1. CeCu2Si2 (I4/mmm): r²SCAN+D3 Ce spin magnetic moment ms 0.77 μB [experimental value: ordered moment 0.1 μB (ThCr2Si2 type, for Ce, A-type, slight Si excess, spin-density wave, approximate)]